Computed values

Task: estimate the DFT (r2SCAN) result for SrNi4Si4 in #137.
Answer: bare Drude plasma energy 3.57 eV, smallest principal value of unscreened ħω_p 3.17 eV, lowest plasmon energy 16.80 eV, αs (opaque sample) 46 %, visible light transmittance of a 10 nm film 24 % and width of the energy range where the principal components of Re ε differ in sign 0.00 eV

Q: What does DFT (r2SCAN) give for NiCuBi in P4/nmm?
A: The absorption cross section per particle volume (C_abs/V) for a small sphere immersed in water, 400 to 700 nm is 16 μm²/μm³ and the absorption cross section per particle volume (C_abs/V) for a small sphere immersed in water, 700 to 1350 nm is 5.6 μm²/μm³.